First-principles data

[HSE06+D3] BiSrLi2I (R-3m): cell volume (hexagonal axes) = 850.2 Å³, number of atoms in the cell = 30
[vdW-DF-cx] Zn3SSeTe (Cm): cell volume (Z = 2) = 287.4 Å³, volume per atom = 23.95 Å³
[DFT (r2SCAN)] Al2AuSc2 (P4/mbm): cell volume (Z = 2) = 191.7 Å³, volume per atom = 19.17 Å³
[PET-MAD-S 1.6+D3(BJ) (machine-learned potential)] Al5GaP6 (C222): cell volume = 484.7 Å³, number of atoms in the cell = 24
[rigid-ion Morse (force field)] Ti2ZrBa3O9 (P-3m1): cell volume = 201.3 Å³, number of atoms in the cell = 15
[PET-OMat-S (machine-learned potential)] Ni5Co (P4/mmm): cell volume (Z = 1) = 64.63 Å³, volume per atom = 10.77 Å³
[DFT (r2SCAN)] Co2KGe2 (I4/mmm): cell volume (Z = 2) = 193.6 Å³
[MACE-MPA-0 (machine-learned potential)] Zn5MgSe6 (R32): cell volume (hexagonal axes, 36 atoms) = 869.5 Å³